* Eu2RuGe3 (No. 194): PBE+U cell volume V (Z = 4) 558.0 Å³
* CaCu5-type LaNi5: MS2 unit-cell volume 82.62 Å³, number of atoms in the cell 6